Computed values

1. Ruddlesden–Popper O7Sr3Ti2 (space group I4/mmm, tetragonal), temperature: 300: Boltzmann equation in the hybrid HSE06 HSE06-BTE ⟨κl⟩ at 300 K 4.44 W/(m K), κL along the lowest-κ direction at 300 K (HSE06, BTE) 2.62 W/(m K), lattice thermal conductivity anisotropy ratio κ_max/κ_min at 300 K (BTE, HSE06) 2.04, mean relative phonon linewidth at 300 K (BTE, HSE06) 4.46 %, off-diagonal share of the lattice thermal conductivity at 300 K in an HSE06 BTE calculation 18.84 %
2. cubic PoRa (space group Fm-3m, cubic), temperature: 300: Boltzmann equation in the hybrid HSE06 HSE06-BTE ⟨κl⟩ at 300 K 4.36 W/(m K), κL along the lowest-κ direction at 300 K (HSE06, BTE) 4.36 W/(m K), lattice thermal conductivity anisotropy ratio κ_max/κ_min at 300 K (BTE, HSE06) 1.00, mean relative phonon linewidth at 300 K (BTE, HSE06) 1.30 %, off-diagonal share of the lattice thermal conductivity at 300 K in an HSE06 BTE calculation 1.00 %
3. cubic O2W (space group Fm-3m, cubic), temperature: 300: Boltzmann equation in the hybrid HSE06 (remark: without scattering by spins) HSE06-BTE ⟨κl⟩ at 300 K 43.86 W/(m K), κL along the lowest-κ direction at 300 K (HSE06, BTE) 43.86 W/(m K), lattice thermal conductivity anisotropy ratio κ_max/κ_min at 300 K (BTE, HSE06) 1.00
4. tetragonal AsKMg (space group P4/nmm, tetragonal), temperature: 300: Boltzmann equation in the hybrid HSE06 HSE06-BTE ⟨κl⟩ at 300 K 4.24 W/(m K), κL along the lowest-κ direction at 300 K (HSE06, BTE) 1.80 W/(m K), lattice thermal conductivity anisotropy ratio κ_max/κ_min at 300 K (BTE, HSE06) 3.04, mean relative phonon linewidth at 300 K (BTE, HSE06) 1.44 %, off-diagonal share of the lattice thermal conductivity at 300 K in an HSE06 BTE calculation 1.95 %